Computed values

[DFT-r2SCAN] cobalt rhodium germanide (CoRh2Ge4) [C2/m]: magnetization M = 0.00 μ_B/atom
[DFT-r2SCAN] SiC [Pbam], (010)-oriented surface: surface ionization energy = 5.77 eV [measured: SiC (phase not stated): surface ionisation energy = 6.46 eV (p-type; sum of electron affinity and band gap)]
[DFT-r2SCAN] RbGa(SeO4)2 [C2/m]: magnitude of e²qQ/h at the Ga site = 5.79 MHz, maximum gallium nuclear quadrupole resonance (NQR) frequency = 3.18 MHz, EFG tensor eigenvalue Vzz for Se = -5.96 ×10²¹ V/m², electric field gradient asymmetry η at the selenium nucleus = 0.32
[DFT-r2SCAN] melt-quenched amorphous Al40O60, H(i), mean over sites (remark: the same calculation in HSE06 failed its lab check; a learned potential made the glass): (+1/0) charge transition level above the VBM = 4.44 eV, (0/−1) charge transition level above the VBM = 1.45 eV, (+1/−1) charge transition level above the VBM = 2.95 eV
[DFT-HSE06] Hf-Nb compound HfNb [Fd-3m]: lowest zone-centre optic mode frequency (negative when imaginary) = -112.4 cm⁻¹
[DFT-r2SCAN] ordered Sc0.5In0.5N [Pmm2]: E_form = -1.02 eV/atom
[r²SCAN+rVV10] samarium bromide (SmBr3) [Cmcm]: highest lattice vibrational frequency = 198 cm⁻¹, maximum ωLO(Γ) = 198 cm⁻¹, DOS-weighted average phonon frequency ωav = 114 cm⁻¹, equivalent Debye temperature for the first phonon frequency moment = 219 K, largest phonon band gap = 0 cm⁻¹, ZPE = 21.2 meV atom⁻¹
[DFT-r2SCAN] ZnSiSbAs [C2], 3 + 3 superlattice: directional harmonic mean hole mass ⟨1/mh*⟩⁻¹ = 0.245 m_0